Computed values

r²SCAN gives Bi2InPt7Sn2 (#139) a mean Bader charge (Pt) of -0.61 e, a mean Bader charge (In) of 1.14 e, a mean Bader charge (Sn) of 0.88 e and a mean Bader charge (Bi) of 0.69 e.
r2SCAN+rVV10 gives C4H12N2O10Se2V2 (#14) a mean Bader charge (N) of -1.14 e, a mean Bader charge (H) of 0.23 e, a mean Bader charge (V) of 2.27 e, a mean Bader charge (C) of 0.29 e, a mean Bader charge (O) of -1.05 e and a mean Bader charge (Se) of 2.13 e.
r2SCAN+rVV10 gives C11H6O3 (#15) a mean Bader charge (C) of 0.27 e, a mean Bader charge (H) of 0.10 e and a mean Bader charge (O) of -1.18 e.
r2SCAN+U gives Ni15O16 (#166) a mean Bader charge (Ni) of 1.32 e and a mean Bader charge (O) of -1.24 e.
r²SCAN gives V6AlGe (Pm-3) a mean Bader charge (V) of 0.29 e, a mean Bader charge (Al) of -0.30 e and a mean Bader charge (Ge) of -1.43 e.
r2SCAN+U+rVV10 gives CrIrBr6 (C2) a mean Bader charge (Cr) of 1.47 e, a mean Bader charge (Ir) of 0.69 e and a mean Bader charge (Br) of -0.36 e.
r²SCAN predicts that Ag2AlMg6 (#71) has a mean Bader charge (Mg) of 1.36 e, a mean Bader charge (Ag) of -2.76 e and a mean Bader charge (Al) of -2.64 e.
r2SCAN+rVV10 predicts that Tl6Se2S (C2/m) has a mean Bader charge (Tl) of 0.45 e, a mean Bader charge (Se) of -0.87 e and a mean Bader charge (S) of -0.97 e.